Simulation summary

YAlF6 in Fm-3m by PET-OMat-S (machine-learned potential) -> B_0 93 GPa
Co3Fe3Pd2Pt2 in Pmn21, 2 + 2 superlattice by HSE06 (remark: doubtful: it includes the strain energy of another functional's geometry) -> E_f -0.25 eV per atom
Ta9Co2S6 in P-62m by r²SCAN -> C11 198 GPa, C12 100 GPa, C13 104 GPa, C33 238 GPa, C44 74.2 GPa
MnFe3 in P63/mmc by r²SCAN -> J_s 0.73 T, spin polarization ratio at the Fermi level -84 %